DFT results

With r2SCAN+rVV10 with HSE06 band edges, we obtain for Cd_Mg in ordered Mg0.25Cd0.75Te (space group I-42m) (in the growth that favours it most) a formation energy with Fermi level in mid gap of 0.00 eV.